Simulation summary

- ZnTaO3 in P-1, #2: HSE06 cell volume V 137.7 Å³, number of formula units Z 2, volume per atom 13.77 Å³
- MoRu2 in P-6m2, #187: r2SCAN unit cell volume (Z = 2) 85.08 Å³
- Sc2BiS4 in C2/m: PBEsol cell volume V (14 atoms) 327.8 Å³
- Ge2SiC in P3m1: r2SCAN unit cell volume (Z = 1) 66.03 Å³
- rock-salt CoO in Fm-3m, #225: RPBE (remark: not the ground state) conventional cell volume 79.65 Å³, number of atoms in the cell 8
- Ba2YWO6 in C2/m, #12: r²SCAN+U cell volume (20 atoms) 298.8 Å³
- KNaMgTiO4 in I-4, #82: PBEsol cell volume 232.5 Å³, number of formula units Z 2, volume per atom 14.53 Å³
- Cu2CoO4 in Fd-3m, #227: r²SCAN+U+rVV10 volume of the conventional unit cell 557.8 Å³, number of atoms in the cell 56
- ScIn2AlN4 in C2/m, #12: MS0 unit cell volume 181.1 Å³, number of formula units Z 2
- MnFe3Pt4Ni5 in Cm, #8: PET-OMat-S (machine-learned potential) conventional cell volume (26 atoms) 336.3 Å³, volume per atom 12.93 Å³
- ZrPd2Ga in Fm-3m, #225: HSE06 unit cell volume 263.4 Å³, number of atoms in the cell 16
- LaMgSn2 in P4/mmm, #123: r2SCAN unit cell volume 107.9 Å³, number of formula units Z 1
- Cd2InAl3O8 in Cm: SevenNet-0 (machine-learned potential) volume of the conventional unit cell 330.4 Å³, number of formula units Z 2
- Li2CdSnS4 in Pmn21: r²SCAN+rVV10 cell volume V (Z = 2) 359.2 Å³, volume per atom 22.45 Å³
- Na2MgP in P4/nmm, #129: r2SCAN unit cell volume 403.8 Å³, number of atoms in the cell 16
- RuRh2CoAl4 in R-3m, #166: GAM cell volume (hexagonal axes, 24 atoms) 312.4 Å³, volume per atom 13.01 Å³
- AgTaF9 in P1, #1: r2SCAN volume of the conventional unit cell 158.6 Å³, number of atoms in the cell 11, volume per atom 14.42 Å³
- Li2S in Pnma: BEEF-vdW unit-cell volume (12 atoms) 172.5 Å³
- ordered AlP0.75As0.25 in R-3m, #166: r2SCAN unit cell volume (hexagonal axes, 24 atoms) 398.6 Å³
- YMoSe3 in C2/m, #12: r2SCAN conventional cell volume (Z = 4) 440.4 Å³
- Li2AgBi in F-43m, #216: PBE volume of the conventional unit cell (Z = 4) 319.4 Å³
- Mg2Cd2ZnS5 in I-4m2: PET-MAD-S 1.6 (machine-learned potential) conventional cell volume (20 atoms) 460.8 Å³, volume per atom 23.04 Å³
- LiHf4Al4C7 in P-3m1: r2SCAN volume of the conventional unit cell 189.6 Å³, number of atoms in the cell 16, volume per atom 11.85 Å³
- LaMgGeH in P-6m2: r2SCAN unit-cell volume 75.64 Å³, number of formula units Z 1